First-principles data

With BLYP, we obtain for Zr₂CN (R3m, #160) a unit cell volume (hexagonal axes) of 196.9 Å³ and a number of formula units Z of 3.
With PBE, we obtain for ScAlN₂ (P3m1, #156) a conventional cell volume of 50.17 Å³ and a number of formula units Z of 1.
Calculations on Sr₂Pd₄P₃ (I4̄m2, #119) with r2SCAN yield a unit cell volume (18 atoms) of 342.7 Å³.
With r2SCAN, we obtain for CsRbSnBrCl₃I₂ (C2, #5) a conventional cell volume (18 atoms) of 665.4 Å³.
With r2SCAN, we obtain for PbPd₂TiO₅ (Cmmm, #65) a cell volume (Z = 4) of 470.5 Å³ and a volume per atom of 13.07 Å³.
Calculations on CGe₂ (I4₁/amd, #141) with optPBE-vdW yield a unit cell volume of 190.6 Å³, a number of formula units Z of 4 and a volume per atom of 15.89 Å³.
With HSE06, we obtain for GaInNAs (Pmn21) a unit cell volume (Z = 2) of 149.7 Å³ and a volume per atom of 18.71 Å³.
Calculations on HfTaW₂Si₂ (Fmm2, #42) with PET-OMAD-S (machine-learned potential) yield a unit-cell volume (Z = 4) of 369.7 Å³.
With PET-OMat-S (machine-learned potential), we obtain for HfZrCoSi₂ (I4̄m2, #119) a conventional cell volume of 165.4 Å³ and a number of formula units Z of 2.
Calculations on NaTbO2 (R-3m) with r2SCAN yield a volume of the unit cell (hexagonal axes, Z = 3) of 167.6 Å³ and a volume per atom of 13.96 Å³.
With r2SCAN, we obtain for LiAgSc₂O₄ (P3̄m1, #164) a unit cell volume of 95.20 Å³ and a number of atoms in the cell of 8.
With PBEsol, we obtain for TaW₃Pt₂ (Cmmm, #65) a volume of the conventional unit cell (12 atoms) of 187.6 Å³ and a volume per atom of 15.63 Å³.
Calculations on Co₂TiIn (P4/mmm, #123) with r2SCAN yield a conventional cell volume of 57.00 Å³, a number of atoms in the cell of 4 and a volume per atom of 14.25 Å³.
Calculations on InGaB₂N₄ (P3m1, #156) with vdW-DF yield a unit cell volume of 80.74 Å³ and a number of formula units Z of 1.
Calculations on P₂Sb₂S₃ (R3̄m, #166) with r2SCAN+D3(BJ) yield a cell volume V (hexagonal axes) of 438.9 Å³ and a number of formula units Z of 3.
Calculations on LaCoGa6 (P4/mmm) with PBEsol yield a unit cell volume of 140.4 Å³, a number of formula units Z of 1 and a volume per atom of 17.56 Å³.
Calculations on Fe₈Ga (I4/mmm, #139) with MACE-MPA-0 (machine-learned potential) yield a unit cell volume (Z = 2) of 217.2 Å³.
With r2SCAN+rVV10, we obtain for Na3Bi2NpTe6 (C2/m) a unit cell volume of 779.5 Å³, a number of formula units Z of 2 and a volume per atom of 32.48 Å³.
Calculations on Th2In (I4/mcm) with optB88-vdW yield a volume of the conventional unit cell of 368.1 Å³, a number of atoms in the cell of 12 and a volume per atom of 30.68 Å³.
Calculations on Ba2SrLu4O9 (R32) with PBEsol yield a unit cell volume (hexagonal axes, Z = 3) of 752.9 Å³.
With MACE-MPA-0 (machine-learned potential), we obtain for Mg₃Zn₄S₅Se₂ (R3m, #160) a unit cell volume (hexagonal axes) of 947.9 Å³, a number of atoms in the cell of 42 and a volume per atom of 22.57 Å³.
Calculations on YSeF (Pnma, #62) with PBEsol yield a cell volume (Z = 4) of 256.7 Å³.
With PBEsol, we obtain for Fe₂Pt₃Pd₃ (P4mm, #99) a volume of the conventional unit cell (8 atoms) of 113.2 Å³.
Calculations on Ni₂Se₃ (R3̄, #148) with PBEsol yield a cell volume (hexagonal axes, Z = 6) of 497.3 Å³.
Calculations on Ti3O5F (P4/mmm) with PBEsol yield a volume of the conventional unit cell (9 atoms) of 93.24 Å³ and a volume per atom of 10.36 Å³.
With MS2, we obtain for trigonal Se a conventional cell volume (3 atoms) of 88.35 Å³.
With r2SCAN, we obtain for LiYOSe (R3m) a unit cell volume (hexagonal axes) of 210.1 Å³ and a number of atoms in the cell of 12.
With LDA, we obtain for NpRu₂Si₂ (I4/mmm, #139) a unit-cell volume of 157.5 Å³ and a number of formula units Z of 2.
With PBE, we obtain for HfCo₆Ge₆ (P6/mmm, #191) a volume of the unit cell (Z = 1) of 171.9 Å³.
With r2SCAN, we obtain for Ba7Sr4Ca (P-3m1) a cell volume V (12 atoms) of 715.8 Å³.
Calculations on MgGdNi4 (F-43m) with PET-OMat-S (machine-learned potential) yield a conventional cell volume of 344.4 Å³ and a number of atoms in the cell of 24.
With PBEsol, we obtain for RuCuAl (P4/nmm) a volume of the unit cell of 76.15 Å³, a number of atoms in the cell of 6 and a volume per atom of 12.69 Å³.